- CsNi20N4 [Cmmm]: r²SCAN volume of the conventional unit cell 579.0 Å³, number of atoms in the cell 50
- SbAl [I4_1/amd]: DFT-LDA volume of the conventional unit cell (8 atoms) 175.6 Å³
- CaPtCdSn [Amm2]: MACE-MPA-0 (machine-learned potential) volume of the conventional unit cell 365.0 Å³, number of atoms in the cell 16
- BaZn2Si [R-3m]: r²SCAN volume of the conventional unit cell (hexagonal axes, 12 atoms) 282.4 Å³
- Ra3SrSe4 [Cmmm]: r2SCAN+rVV10 volume of the conventional unit cell 594.6 Å³, number of atoms in the cell 16
- Pb2CaNP [P4/mmm]: GGA-PBEsol volume of the conventional unit cell (Z = 1) 110.9 Å³
- CdGaBiTe [R3m]: MS-PBEl volume of the conventional unit cell (hexagonal axes, 12 atoms) 407.7 Å³
- RbMnBr3 (rubidium manganese bromide) [Pm-3m]: r²SCAN volume of the conventional unit cell 151.8 Å³, number of formula units Z 1